DFT results

Task: estimate the DFT (r2SCAN) result for Pd3Pt2Ga2 (#12).
Answer: colour CIELAB (L*) 82, colour CIELAB (a*) 0.00, colour CIELAB (b*) 4 and colour CIELAB (C*) 4

Task: estimate the DFT (r2SCAN) result for SrNiGe (#12).
Answer: colour CIELAB (L*) 71, colour CIELAB (a*) 3, colour CIELAB (b*) 7 and colour CIELAB (C*) 8

Q: What does DFT (r2SCAN) give for Sc2AlSi2 (P4/mbm)?
A: The colour CIELAB (L*) is 78, the colour CIELAB (a*) is -1, the colour CIELAB (b*) is -3 and the colour CIELAB (C*) is 3.

Q: What does DFT (r2SCAN) give for rocksalt erbium phosphide?
A: The colour CIELAB (L*) is 66, the colour CIELAB (a*) is 2, the colour CIELAB (b*) is 2 and the colour CIELAB (C*) is 3.

Task: estimate the DFT (r2SCAN) result for Pd6CuAg (#123).
Answer: colour CIELAB (L*) 85, colour CIELAB (a*) 1, colour CIELAB (b*) 3 and colour CIELAB (C*) 3

Q: What does DFT (r2SCAN) give for Mg6PdBi2 (#189)?
A: The colour CIELAB (L*) is 81, the colour CIELAB (a*) is -2, the colour CIELAB (b*) is 1 and the colour CIELAB (C*) is 2.

Task: estimate the DFT (r2SCAN) result for AgIn3 (#166).
Answer: colour CIELAB (L*) 93, colour CIELAB (a*) -1, colour CIELAB (b*) -1 and colour CIELAB (C*) 1

Task: estimate the DFT (r2SCAN) result for CaAuZn4 (Cmcm).
Answer: colour CIELAB (L*) 92, colour CIELAB (a*) -2, colour CIELAB (b*) 5 and colour CIELAB (C*) 6

Task: estimate the DFT (r2SCAN) result for WPt2Zn (#123).
Answer: colour CIELAB (L*) 79, colour CIELAB (a*) 3, colour CIELAB (b*) 3 and colour CIELAB (C*) 4

Task: estimate the DFT (r2SCAN) result for Y4ZnS2 (#63).
Answer: colour CIELAB (L*) 70, colour CIELAB (a*) 0.00, colour CIELAB (b*) 2 and colour CIELAB (C*) 2

Task: estimate the DFT (r2SCAN) result for HoCoC2 (#38).
Answer: colour CIELAB (L*) 65, colour CIELAB (a*) 5, colour CIELAB (b*) -6 and colour CIELAB (C*) 7

Task: estimate the DFT (r2SCAN) result for ScHfRuCu (#99).
Answer: colour CIELAB (L*) 74, colour CIELAB (a*) 1, colour CIELAB (b*) 3 and colour CIELAB (C*) 3

Q: What does DFT (r2SCAN) give for Ga8Al (P-1)?
A: The colour CIELAB (L*) is 94, the colour CIELAB (a*) is 0.00, the colour CIELAB (b*) is -1 and the colour CIELAB (C*) is 2.

Task: estimate the DFT (r2SCAN) result for PtAg2Zn3 (#65).
Answer: colour CIELAB (L*) 92, colour CIELAB (a*) -6, colour CIELAB (b*) 35 and colour CIELAB (C*) 36

Task: estimate the DFT (r2SCAN) result for Zr2CuN (Cmcm).
Answer: colour CIELAB (L*) 77, colour CIELAB (a*) 0.00, colour CIELAB (b*) 7 and colour CIELAB (C*) 7

Q: What does DFT (r2SCAN) give for antiperovskite Tm3InN?
A: The colour CIELAB (L*) is 78, the colour CIELAB (a*) is -1, the colour CIELAB (b*) is 4 and the colour CIELAB (C*) is 4.

Task: estimate the DFT (r2SCAN) result for ScNi2Cu3 (#191).
Answer: colour CIELAB (L*) 80, colour CIELAB (a*) 1, colour CIELAB (b*) -1 and colour CIELAB (C*) 1

Q: What does r2SCAN+rVV10 give for La4CBi2 (I4/mmm)?
A: The colour CIELAB (L*) is 68, the colour CIELAB (a*) is -5, the colour CIELAB (b*) is 1 and the colour CIELAB (C*) is 5.

Q: What does DFT (r2SCAN) give for MgIrAs (#62)?
A: The colour CIELAB (L*) is 70, the colour CIELAB (a*) is 3, the colour CIELAB (b*) is -2 and the colour CIELAB (C*) is 3.

Q: What does DFT (r2SCAN) give for PtCuGa2 (#2)?
A: The colour CIELAB (L*) is 82, the colour CIELAB (a*) is 0.00, the colour CIELAB (b*) is 5 and the colour CIELAB (C*) is 5.

Q: What does DFT (r2SCAN) give for Y5Si2B8 (#127)?
A: The colour CIELAB (L*) is 72, the colour CIELAB (a*) is 0.00, the colour CIELAB (b*) is 4 and the colour CIELAB (C*) is 4.

Task: estimate the DFT (r2SCAN) result for La6PtAu5 (#71).
Answer: colour CIELAB (L*) 84, colour CIELAB (a*) -8, colour CIELAB (b*) 25 and colour CIELAB (C*) 26

Q: What does DFT (r2SCAN) give for Hf2RuRh (#225)?
A: The colour CIELAB (L*) is 70, the colour CIELAB (a*) is 3, the colour CIELAB (b*) is 4 and the colour CIELAB (C*) is 5.

Task: estimate the DFT (r2SCAN) result for ZrRuIn5 (#123).
Answer: colour CIELAB (L*) 75, colour CIELAB (a*) 0.00, colour CIELAB (b*) -2 and colour CIELAB (C*) 2

Q: What does DFT (r2SCAN) give for Ag5GaAl2 (#55)?
A: The colour CIELAB (L*) is 88, the colour CIELAB (a*) is 0.00, the colour CIELAB (b*) is 0.00 and the colour CIELAB (C*) is 0.00.

Task: estimate the DFT (r2SCAN) result for tricopper silicide (Cu3Si) (#139).
Answer: colour CIELAB (L*) 86, colour CIELAB (a*) -2, colour CIELAB (b*) 16 and colour CIELAB (C*) 16

Q: What does DFT (r2SCAN) give for Ca3LaAu4 (Im-3m)?
A: The colour CIELAB (L*) is 83, the colour CIELAB (a*) is 0.00, the colour CIELAB (b*) is 36 and the colour CIELAB (C*) is 36.

Q: What does DFT (r2SCAN) give for Sr2Rh5Bi4 (Fmmm)?
A: The colour CIELAB (L*) is 75, the colour CIELAB (a*) is -1, the colour CIELAB (b*) is 3 and the colour CIELAB (C*) is 3.

Q: What does DFT (r2SCAN) give for Y2Ru3PtSi4 (#115)?
A: The colour CIELAB (L*) is 75, the colour CIELAB (a*) is -6, the colour CIELAB (b*) is 7 and the colour CIELAB (C*) is 10.

Task: estimate the r2SCAN+rVV10 result for La4Bi2TeSe (P2/m).
Answer: colour CIELAB (L*) 63, colour CIELAB (a*) -1, colour CIELAB (b*) -4 and colour CIELAB (C*) 4

Q: What does DFT (r2SCAN) give for LaIr2Sn2 (P4/nmm)?
A: The colour CIELAB (L*) is 75, the colour CIELAB (a*) is 0.00, the colour CIELAB (b*) is 3 and the colour CIELAB (C*) is 3.

Task: estimate the DFT (r2SCAN) result for Ba3Au4Zn7 (#12).
Answer: colour CIELAB (L*) 81, colour CIELAB (a*) 1, colour CIELAB (b*) 1 and colour CIELAB (C*) 2